Computed values

LiPtH2 (R-3m) | r²SCAN, harmonic, at constant volume | harmonic vibrational heat capacity at 298 K calculated with r2SCAN 52.4 J/(mol K)
Li2ZrN2 (P-3m1) | r²SCAN, harmonic, at constant volume | harmonic vibrational heat capacity at 298 K calculated with r2SCAN 88.5 J/(mol K)
2H-WSe2 | r²SCAN+rVV10, harmonic, at constant volume | harmonic vibrational heat capacity at 298 K calculated with r2SCAN 69.3 J/(mol K); vs lab value: heat capacity = 72.6 J/(mol K) (298.15 K)